Simulation summary

rhombohedral ferric fluoride
functional: DFT (PBEsol)
remark: not the ground state
volume of the unit cell (hexagonal axes): 309.3 Å³
number of formula units Z: 6

Cu6CSe (P-6m2)
functional: DFT (PBEsol)
volume of the unit cell (8 atoms): 98.81 Å³

BaHgBe2F8 (C2/m)
functional: r2SCAN meta-GGA
volume of the unit cell: 343.7 Å³
number of atoms in the cell: 24

Li2CdSiO4 (I-42m)
functional: r2SCAN meta-GGA
volume of the unit cell: 171.5 Å³
number of atoms in the cell: 16

PtPd2NiGe4 (Pm)
functional: r2SCAN meta-GGA
volume of the unit cell (Z = 1): 124.4 Å³

AlZn3 (R-3m)
functional: r2SCAN-L
volume of the unit cell (hexagonal axes, Z = 3): 181.2 Å³

NaYTe2 (R-3m)
functional: r2SCAN+rVV10
volume of the unit cell (hexagonal axes): 373.7 Å³
number of atoms in the cell: 12
volume per atom: 31.14 Å³

PbSi5 (C2/m)
functional: r2SCAN meta-GGA
volume of the unit cell: 549.2 Å³
number of atoms in the cell: 24